Q: What does r2SCAN give for half-Heusler TmPtSb?
A: The unit cell volume is 276.0 Å³ and the number of atoms in the cell is 12.

Task: estimate the r2SCAN result for Sc8ThN9 [P-3m1].
Answer: unit-cell volume (18 atoms) 215.6 Å³ and volume per atom 11.98 Å³

Task: estimate the MS1 result for KScSe2 [P-3m1].
Answer: volume of the conventional unit cell (4 atoms) 108.2 Å³ and volume per atom 27.05 Å³

Q: What does PBEsol give for AuBe5-type HfNi5?
A: The cell volume V is 284.7 Å³ and the number of formula units Z is 4.